Calculated properties

rhombohedral Co$_3$F$_6$O$_6$Sb$_4$ in R3, No. 146 by r²SCAN+U => highest phonon frequency 761 cm-1, highest longitudinal phonon frequency at gamma 761 cm-1, mean phonon frequency 277 cm-1, Debye temperature of the mean phonon frequency 531 K, widest phonon gap 127 cm-1, zero point energy 51.4 meV/atom
orthorhombic niobium pentafluoride in Pmc2$_1$, No. 26 by r²SCAN+rVV10 => highest phonon frequency 768 cm-1, highest longitudinal phonon frequency at gamma 768 cm-1, mean phonon frequency 305 cm-1, Debye temperature of the mean phonon frequency 584 K, widest phonon gap 143 cm-1, zero point energy 56.7 meV/atom
monoclinic AsGeNSr$_2$ in P2$_1$/m, No. 11 by r²SCAN => highest phonon frequency 711 cm-1, highest longitudinal phonon frequency at gamma 711 cm-1, mean phonon frequency 188 cm-1, Debye temperature of the mean phonon frequency 360 K, widest phonon gap 290 cm-1, zero point energy 34.9 meV/atom
orthorhombic AuCsS in Cmcm, No. 63 by r²SCAN+rVV10 => highest phonon frequency 340 cm-1, highest longitudinal phonon frequency at gamma 340 cm-1, mean phonon frequency 126 cm-1, Debye temperature of the mean phonon frequency 242 K, widest phonon gap 127 cm-1, zero point energy 23.5 meV/atom
Er2O2(CN2) in P-3m1 by r²SCAN => highest phonon frequency 2236 cm-1, highest longitudinal phonon frequency at gamma 2236 cm-1, mean phonon frequency 458 cm-1, Debye temperature of the mean phonon frequency 878 K, widest phonon gap 718 cm-1, zero point energy 85.1 meV/atom
trigonal Al$_4$C$_4$Zr in P$\bar{3}$m1, No. 164 by r²SCAN (remark: may be too low, without LO-TO splitting) => highest phonon frequency 869 cm-1
D024 Pt$_3$Ti by r²SCAN => highest phonon frequency 253 cm-1, mean phonon frequency 139 cm-1, Debye temperature of the mean phonon frequency 267 K, widest phonon gap 0 cm-1, zero point energy 25.8 meV/atom, isochoric specific heat at 298 K 0.151 J/(g K)
Heusler HfRu$_2$Sn by r²SCAN (remark: may be too low, without LO-TO splitting) => highest phonon frequency 255 cm-1
hexagonal CoP$_2$W in P6$_3$/mmc, No. 194 by r²SCAN => highest phonon frequency 439 cm-1, mean phonon frequency 264 cm-1, Debye temperature of the mean phonon frequency 506 K, widest phonon gap 57 cm-1, zero point energy 49.1 meV/atom, isochoric specific heat at 298 K 0.282 J/(g K)
KReO4 in I41/a by r²SCAN => highest phonon frequency 999 cm-1, mean phonon frequency 358 cm-1, Debye temperature of the mean phonon frequency 687 K, widest phonon gap 533 cm-1, zero point energy 66.6 meV/atom, isochoric specific heat at 298 K 0.393 J/(g K)
AgTeF6 in Fm-3m by r²SCAN (remark: may be too low, without LO-TO splitting) => highest phonon frequency 485 cm-1
orthorhombic Cs$_2$MnO$_7$P$_2$ in Pnma, No. 62 by r²SCAN+U => highest phonon frequency 1208 cm-1, highest longitudinal phonon frequency at gamma 1208 cm-1, mean phonon frequency 417 cm-1, Debye temperature of the mean phonon frequency 799 K, widest phonon gap 113 cm-1, zero point energy 77.5 meV/atom
tetragonal calcium hydride iodide in P4/nmm, No. 129 by r²SCAN+rVV10 => highest phonon frequency 1062 cm-1, highest longitudinal phonon frequency at gamma 1062 cm-1, mean phonon frequency 382 cm-1, Debye temperature of the mean phonon frequency 734 K, widest phonon gap 553 cm-1, zero point energy 71.1 meV/atom
Ba2YFeO5 in P21/c by r²SCAN+U => highest phonon frequency 710 cm-1, mean phonon frequency 269 cm-1, Debye temperature of the mean phonon frequency 516 K, widest phonon gap 75 cm-1, zero point energy 50.0 meV/atom, isochoric specific heat at 298 K 0.379 J/(g K)
rhombohedral In$_2$NiO$_6$Sn in R3, No. 146 by r²SCAN+U => highest phonon frequency 655 cm-1, highest longitudinal phonon frequency at gamma 647 cm-1, mean phonon frequency 343 cm-1, Debye temperature of the mean phonon frequency 657 K, widest phonon gap 16 cm-1, zero point energy 63.7 meV/atom
stannite Ag$_2$CdGeSe$_4$ in I$\bar{4}$2m, No. 121 by r²SCAN+rVV10 (remark: has imaginary modes; may be too low, without LO-TO splitting) => highest phonon frequency 283 cm-1
rhombohedral Bi$_6$O$_{12}$V in R$\bar{3}$, No. 148 by r²SCAN (remark: has imaginary modes; may be too low, without LO-TO splitting) => highest phonon frequency 695 cm-1
SrSiN2 in P21/c by r²SCAN => highest phonon frequency 1088 cm-1, mean phonon frequency 442 cm-1, Debye temperature of the mean phonon frequency 848 K, widest phonon gap 68 cm-1, zero point energy 82.2 meV/atom, isochoric specific heat at 298 K 0.474 J/(g K)
orthorhombic Hg$_2$MgS$_3$ in Imm2, No. 44 by r²SCAN+rVV10 => highest phonon frequency 376 cm-1, highest longitudinal phonon frequency at gamma 376 cm-1, mean phonon frequency 182 cm-1, Debye temperature of the mean phonon frequency 349 K, widest phonon gap 35 cm-1, zero point energy 33.8 meV/atom
orthorhombic CsCuLa$_2$Se$_4$ in Cmcm, No. 63 by r²SCAN+rVV10 => highest phonon frequency 219 cm-1, highest longitudinal phonon frequency at gamma 219 cm-1, mean phonon frequency 114 cm-1, Debye temperature of the mean phonon frequency 219 K, widest phonon gap 0 cm-1, zero point energy 21.2 meV/atom
monoclinic Mg$_3$Si$_2$Sr in C2/m, No. 12 by r²SCAN => highest phonon frequency 367 cm-1, mean phonon frequency 197 cm-1, Debye temperature of the mean phonon frequency 379 K, widest phonon gap 22 cm-1, zero point energy 36.7 meV/atom, isochoric specific heat at 298 K 0.635 J/(g K)
monoclinic Li$_5$O$_5$Ta in C2/c, No. 15 by r²SCAN => highest phonon frequency 845 cm-1, highest longitudinal phonon frequency at gamma 845 cm-1, mean phonon frequency 396 cm-1, Debye temperature of the mean phonon frequency 759 K, widest phonon gap 12 cm-1, zero point energy 73.6 meV/atom
monoclinic strontium peroxide in C2/c, No. 15 by r²SCAN => highest phonon frequency 887 cm-1, mean phonon frequency 288 cm-1, Debye temperature of the mean phonon frequency 553 K, widest phonon gap 456 cm-1, zero point energy 53.6 meV/atom, isochoric specific heat at 298 K 0.522 J/(g K)
tetragonal Cd$_2$HgMgSe$_4$ in I$\bar{4}$2m, No. 121 by r²SCAN+rVV10 => highest phonon frequency 302 cm-1, highest longitudinal phonon frequency at gamma 302 cm-1, mean phonon frequency 136 cm-1, Debye temperature of the mean phonon frequency 260 K, widest phonon gap 80 cm-1, zero point energy 25.2 meV/atom
Mn(CO3)(O2) in P1 by r²SCAN+U+rVV10 => highest phonon frequency 1571 cm-1, highest longitudinal phonon frequency at gamma 1571 cm-1
alpha-tungsten monoboride in I4$_1$/amd, No. 141 by r²SCAN => highest phonon frequency 688 cm-1, mean phonon frequency 369 cm-1, Debye temperature of the mean phonon frequency 708 K, widest phonon gap 254 cm-1, zero point energy 68.6 meV/atom, isochoric specific heat at 298 K 0.191 J/(g K); vs measured: Debye temperature 391 K (calorimetric, low-temperature specific heat)
orthorhombic C$_4$H$_4$CuN$_4$O$_6$ in Pmna, No. 53 by r²SCAN+rVV10 => highest phonon frequency 3218 cm-1, mean phonon frequency 872 cm-1, Debye temperature of the mean phonon frequency 1672 K, widest phonon gap 1559 cm-1, zero point energy 162.1 meV/atom, isochoric specific heat at 298 K 0.837 J/(g K)
monoclinic AsBa$_2$GaSn in P2$_1$/m, No. 11 by r²SCAN+rVV10 (remark: may be too low, without LO-TO splitting) => highest phonon frequency 269 cm-1
monoclinic AlGa$_2$InO$_6$ in C2/c, No. 15 by r²SCAN => highest phonon frequency 817 cm-1, highest longitudinal phonon frequency at gamma 817 cm-1, mean phonon frequency 400 cm-1, Debye temperature of the mean phonon frequency 766 K, widest phonon gap 18 cm-1, zero point energy 74.3 meV/atom
Mg2ScTaO6 in R3 by r²SCAN => highest phonon frequency 803 cm-1, highest longitudinal phonon frequency at gamma 799 cm-1, mean phonon frequency 383 cm-1, Debye temperature of the mean phonon frequency 735 K, widest phonon gap 92 cm-1, zero point energy 71.3 meV/atom
tetragonal MgO$_2$Zn in I$\bar{4}$2d, No. 122 by r²SCAN => highest phonon frequency 661 cm-1, highest longitudinal phonon frequency at gamma 661 cm-1, mean phonon frequency 363 cm-1, Debye temperature of the mean phonon frequency 696 K, widest phonon gap 24 cm-1, zero point energy 67.5 meV/atom
orthorhombic B$_2$C$_2$Mg in Cmce, No. 64 by r²SCAN => highest phonon frequency 1302 cm-1, highest longitudinal phonon frequency at gamma 1302 cm-1, mean phonon frequency 665 cm-1, Debye temperature of the mean phonon frequency 1276 K, widest phonon gap 0 cm-1, zero point energy 123.7 meV/atom